| formula | space group | theory | result |
|---|---|---|---|
| BiNbO4 | P-1 | r2SCAN meta-GGA | nearest neighbours (Nb–O) 1.84 Å; nearest neighbours (Bi–O) 2.18 Å |
| Na8Sn4O11 | P1 | r2SCAN meta-GGA | energy above hull 53 meV/atom; cohesive energy 4.10 eV/atom; density 4.78 g/cm³; formation energy with spin-orbit coupling -1.798 eV/atom |